Formula	Symmetry	Method	Result
Ag2Sr	Imma, orthorhombic	DFT (r2SCAN)	energy above hull (E_hull) 0.0 meV/atom; cohesive energy of the solid 2.80 eV/atom; density of states at the Fermi level 0.35 per eV per atom; bare linear specific-heat coefficient γb 2.46 mJ/(mol K²); mass density 6.58 g cm⁻³
Ga6Ge5	R-3c, rhombohedral	DFT (r2SCAN)	energy above hull (E_hull) 70 meV/atom; cohesive energy of the solid 3.24 eV/atom; density of states at the Fermi level 0.003 per eV per atom; bare linear specific-heat coefficient γb 0.08 mJ/(mol K²); mass density 5.87 g cm⁻³
V2Rh	C2/m	DFT (r2SCAN)	energy above hull (E_hull) 87 meV/atom; cohesive energy of the solid 5.23 eV/atom; density of states at the Fermi level 0.81 per eV per atom; bare linear specific-heat coefficient γb 5.73 mJ/(mol K²); mass density 8.36 g cm⁻³
K6InO4	P63mc	DFT (r2SCAN)	energy above hull (E_hull) 63 meV/atom; cohesive energy of the solid 2.99 eV/atom; density of states at the Fermi level 0.09 per eV per atom; bare linear specific-heat coefficient γb 2.2 mJ/(mol K²); mass density 2.93 g cm⁻³
CuPdZn2	P4/mmm, tetragonal	DFT (r2SCAN)	energy above hull (E_hull) 22 meV/atom; cohesive energy of the solid 3.07 eV/atom; density of states at the Fermi level 0.31 per eV per atom; bare linear specific-heat coefficient γb 2.92 mJ/(mol K²); mass density 9.44 g cm⁻³
BaBi2Sn	Cmcm, orthorhombic	r2SCAN+rVV10	energy above hull (E_hull) 110 meV/atom; cohesive energy of the solid 3.20 eV/atom; density of states at the Fermi level 0.43 per eV per atom; bare linear specific-heat coefficient γb 4.00 mJ/(mol K²); mass density 8.11 g cm⁻³; formation energy with SOC -0.512 eV/atom
Y6PtSb2	P-62m	r2SCAN+rVV10	energy above hull (E_hull) 12 meV/atom; cohesive energy of the solid 5.19 eV/atom; density of states at the Fermi level 0.58 per eV per atom; bare linear specific-heat coefficient γb 12.24 mJ/(mol K²); mass density 6.58 g cm⁻³; formation energy with SOC -0.987 eV/atom
BaCu2Si3	Cmcm	DFT (r2SCAN)	energy above hull (E_hull) 82 meV/atom; cohesive energy of the solid 4.19 eV/atom; density of states at the Fermi level 0.36 per eV per atom; bare linear specific-heat coefficient γb 5.10 mJ/(mol K²); mass density 5.08 g cm⁻³